orthorhombic InS (Pnnm): theory against experiment

### Heat capacity at 300 K
| source | value | notes |
|---|---|---|
| PET-OMAD-S (machine-learned potential) | 47 J/(K mol InS) | calculated |
| DFT-PBEsol | 46.56 J/(K mol InS) | calculated |
| measured | 48.1 J/(mol K) | heat capacity, 298 K |
| measured | 11.502 cal/(mol K) | heat capacity, 298 K |
| measured | 49.5 J/(mol K) | heat capacity |